DFT results

Compound & Symmetry & Case & lab value & Functional & Remark & E$_f$ [eV atom⁻¹] \\
\hline
Ge$_3$MoO$_6$ & P312, No. 149 & - & - & r²SCAN+U & - & -1.6 \\
AlB2-type YB$_2$ & P6/mmm, No. 191 & - & - & DFT (PBE) & - & -0.6 \\
cesium bismuth mercury chloride (CsBiHgCl$_6$) & P312, No. 149 & - & - & r²SCAN+rVV10 & - & -1.3 \\
hafnium titanium telluride (Hf$_2$TiTe$_6$) & R$\bar{3}$, No. 148 & - & - & r²SCAN+rVV10 & - & -0.9 \\
ordered Rb$_{1.5}$K$_{0.5}$MgCl$_4$ & P$\bar{3}$m1, No. 164 & - & - & r²SCAN+rVV10 & - & -2.2 \\
V-Co-Al compound VCo$_4$Al$_3$ & P4/mmm, No. 123 & - & - & DFT (PBEsol) & - & -0.5 \\
gold germanide (Au$_3$Ge) & Pm$\bar{3}$m, No. 221 & - & - & r²SCAN+D3(BJ)+SOC & - & 0.2 \\
molybdenum chromium germanide (MoCr$_2$Ge) & P4$_2$/mmc, No. 131 & - & - & DFT (r2SCAN) & - & 0.0 \\
zirconium nitride (Zr$_6$N) & P$\bar{3}$1m, No. 162 & - & - & DFT (r2SCAN) & - & -0.6 \\
MnCuF6 & R-3 & - & - & DFT (r2SCAN) & not the ground state & -2.3 \\
bismuth neptunium plutonium oxide (BiNpPuO$_2$) & Cmcm, No. 63 & - & - & DFT (r2SCAN) & - & -2.6 \\
ordered Ga$_{0.75}$Al$_{0.25}$Sb$_{0.25}$As$_{0.75}$ & Pmm2, No. 25 & - & - & vdW-DF3-opt1 & doubtful: it includes the strain energy of another functional's geometry & -0.3 \\
Y-Au compound Y$_8$Au & P$\bar{6}$2m, No. 189 & - & - & hybrid DFT (HSE06) & doubtful: it includes the strain energy of another functional's geometry & -0.2 \\
CdSO4 & Cmcm & - & CdSO4 (Pmn21): formation enthalpy -933.4 kJ/mol, or -1.612 eV/atom (single crystal, 298 K) & DFT-LDA & doubtful: it includes the strain energy of another functional's geometry & -1.7 \\
La-Pt-Sn compound LaPt$_5$Sn$_2$ & Immm, No. 71 & - & - & DFT (r2SCAN) & - & -0.7 \\
rubidium lead copper bromide (RbPbCuBr$_4$) & P2$_1$/m, No. 11 & - & - & r²SCAN+rVV10 & - & -1.1 \\
dysprosium iron antimonide (Dy$_6$FeSb$_2$) & P$\bar{6}$2m, No. 189 & - & - & r²SCAN+rVV10 & - & -0.7 \\
tantalum iridium sulfide (TaIrS$_4$) & Pmn2$_1$, No. 31 & - & - & r²SCAN+rVV10 & - & -0.9 \\
Ti-Be compound Ti$_2$Be$_{17}$ & P6$_3$/mmc, No. 194 & - & - & DFT (r2SCAN) & - & -0.2 \\
yttrium bismuth telluride (Y$_3$BiTe) & Pnma, No. 62 & - & - & r²SCAN+rVV10 & - & -1.1 \\
copper manganese iron oxide (CuMnFeO$_4$) & P4$_1$22, No. 91 & - & - & r²SCAN+U & - & -1.5 \\
Ni0.5Co0.5Al & Pm-3m & random alloy & - & DFT (r2SCAN) & - & -0.6 \\
Fe$_{0.75}$Pb$_{0.25}$Pt$_3$ & Pm$\bar{3}$m, No. 221 & random solid solution & - & DFT (r2SCAN) & - & -0.2 \\
TaHgSeS & Pc, No. 7 & - & - & r²SCAN+rVV10 & - & -0.8 \\